First-principles data

formula, space group, theory, 4d orbital population per Y atom (occupied states), occupied Y 4d band centre relative to E_F [eV], 4d orbital population per Pd atom (occupied states), occupied Pd 4d band centre relative to E_F [eV], 3p orbital population per Si atom (occupied states), occupied Si 3p band centre relative to E_F [eV]
Y2Pd21Si6, Fm-3m, r2SCAN, 1.8, -2.95, 9.3, -3.19, 2.7, -4.49